PBEsol run on Pt4TiSi3 (Cmm2, #35) (remark: doubtful: the cells may differ in a second way, such as a distortion that only some of them made, so their differences needn't come from the stated change) finished: cell volume V = 235.5 Å³, number of formula units Z = 2, volume per atom = 14.72 Å³
r²SCAN run on OsBeB3 (R3m, #160) finished: cell volume V (hexagonal axes) = 127.1 Å³, number of formula units Z = 3
PBEsol+D3 run on SiBr3 (R-3) finished: cell volume V (hexagonal axes, Z = 6) = 757.0 Å³
r²SCAN run on Sc7CrV8O32 (C2, #5) finished: cell volume V (Z = 2) = 995.5 Å³, volume per atom = 10.37 Å³
EAM (force field) run on WCoNi6 (P4/mmm) finished: cell volume V = 90.63 Å³, number of atoms in the cell = 8, volume per atom = 11.33 Å³
r2SCAN0 run on A15 Mo3Al (Pm-3n, #223) finished: cell volume V = 118.4 Å³, number of atoms in the cell = 8, volume per atom = 14.80 Å³
PET-OMAD-S (machine-learned potential) run on TiNb3Al6Pt6 (Pmm2, #25) finished: cell volume V (Z = 1) = 245.9 Å³
r2SCAN+rVV10 run on C49 ZrSi2 finished: cell volume V = 199.8 Å³, number of atoms in the cell = 12, volume per atom = 16.65 Å³
HSE06 run on Ga3AlPBi3 (Pmm2, #25) finished: cell volume V (Z = 1) = 229.6 Å³, volume per atom = 28.70 Å³
SevenNet-0 (machine-learned potential) run on CaBeTiPb2 (P4/nmm, #129) finished: cell volume V (Z = 2) = 232.6 Å³
r²SCAN run on AuSbTe2 (Amm2, #38) finished: cell volume V (8 atoms) = 216.5 Å³
MACE-MPA-0 (machine-learned potential) run on spinel CdCr2S4 (Fd-3m) finished: cell volume V (56 atoms) = 1100 Å³